Simulation summary

According to DFT-PBEsol, In4AsPSb2 (I-4) (+0.75% shear strain between [001] and [110]) has an energy relative to the unstrained structure of 0.164 meV per atom and a τ_shear of 0.235 GPa.
According to PET-OMat-S (machine-learned potential), CeCo3B2 (P6/mmm) (+2% biaxial strain in the (0001) plane) has an energy relative to the unstrained structure of 6.776 meV per atom and an average in-plane normal stress (+ tensile, − compressive) of 4.100 GPa.
According to DFT (LDA), AlGa3P2As2 (Fmm2, orthorhombic) (+1.8% shear deformation between [010] and [001]) has an energy relative to the unstrained structure of 1.289 meV per atom and a τ_shear of 1.083 GPa.
At the CHGNet 0.3.0 (machine-learned potential) level, full-Heusler GaCo2Fe (+1.5% strain along [111], no Poisson relaxation) shows an energy relative to the unstrained structure of 1.914 meV per atom and a uniaxial stress (tension positive) of 3.256 GPa.
According to rSCAN, GaAl3N4 (P-4m2) (-3.6% biaxial strain in the (001) plane, other dimensions held) has an energy relative to the unstrained structure of 43.10 meV per atom and an average in-plane normal stress (+ tensile, − compressive) of -19.37 GPa.
At the BEEF-vdW level, Cu2ZnSnS4 (CZTS) (I-4, tetragonal) ((110) plane strained biaxially by +2.4%) shows an energy relative to the unstrained structure of 8.372 meV per atom and an average in-plane normal stress (+ tensile, − compressive) of 2.703 GPa.
At the SevenNet-0 (machine-learned potential) level, InAg2 (Cmcm, orthorhombic) ((001) plane strained biaxially by +1.5%) shows an energy relative to the unstrained structure of 1.706 meV per atom and an average in-plane normal stress (+ tensile, − compressive) of 0.882 GPa.
According to PET-OMat-S (machine-learned potential), wolframite-type ScTaO4 (P2/c) (-2% uniaxial strain along [010]) has an energy relative to the unstrained structure of 2.587 meV per atom and a uniaxial stress (tension positive) of -3.477 GPa.